* AuGaSSe (space group I212121): WC lowest zone-center optical phonon frequency (negative if imaginary) -31.87 1/cm
* P3121 BaZnO2(01-12) on Pm-3m BaSnO3(110): r2SCAN+rVV10 with HSE06 band edges valence band discontinuity ΔEv (positive if higher in BaZnO2) 1.00 eV, conduction band discontinuity ΔEc (positive if higher in BaZnO2) 2.40 eV
* Ti5Al2C3(0001) [R-3m]/HfO2(111) [Fm-3m] interface: r2SCAN+rVV10 minimum distance across the interface d_min 2.12 Å, dipole-induced potential shift at the interface 1.36 eV
* Y2Al3 (space group Immm): r²SCAN wavelength at the reflectance minimum 440 nm, reflectivity at the dip 48 %
* Sc2PdGa9 (space group P4/mmm, tetragonal): r²SCAN modulus of rigidity (G) 33.1 GPa, E-modulus 88.1 GPa, Poisson coefficient 0.33, crystal density 6.89 g/cm3, bulk modulus 86.8 GPa, universal anisotropy index A^U 0.09
* Ni2FeO4 (space group Fd-3m, cubic): r2SCAN+U bulk elastic modulus 194 GPa
* P6/mmm BaAg5(11-21) on P63mc AlN(11-20): r2SCAN+rVV10 (remark: this method failed a lab check: work of separation) separation work 1.16 J/m2
* C6H10S2 (space group P21/c), -0.75% biaxial strain in the (001) plane: HISS calculated smallest valence-to-conduction band gap at the same k-point 5.274 eV, direction-averaged hole mass mh (harmonic mean) 1.380 m_e
* NaSbF6 (space group Fm-3m, cubic): r²SCAN mean Bader atomic volume of sodium 8.2 Å³, mean Bader atomic volume of antimony 8.1 Å³, mean Bader atomic volume of fluorine 17.3 Å³
* Ca2Pd6ZnB (space group R-3m): r²SCAN density of electronic states at εF 0.27 per eV per atom
* Sc8PSe3S4 (space group R-3m): r²SCAN imaginary dielectric function ε2 (interband only) at 0.5 eV 51, imaginary dielectric function ε2 (interband only) at 0.75 eV 35, imaginary dielectric function ε2 (interband only) at 1 eV 18, imaginary dielectric function ε2 (interband only) at 1.25 eV 10, imaginary dielectric function ε2 (interband only) at 1.5 eV 8.4, imaginary dielectric function ε2 (interband only) at 2 eV 4.2
* K2HgSiSe4 (space group I-42m, tetragonal), uniaxial [001] strain of +1.2%: PBEsol cell volume per atom 26.8 Å3/atom